Calculated properties

Formula	Space group	Case	Theory	Proportion of states on the magnetic ions at the poorer edge of the DMFT band gap, defined as 0 if the gap is absent or set by a broad band [%]
trigonal Nb2VN3	P-3m1	double counting: following, bands: r2scan, kelvin: 600	r²SCAN+DMFT at 600 K	0.00
YPd4Au7	P-1	-	PBEsol+DMFT at 600 K with a fixed double counting	0.00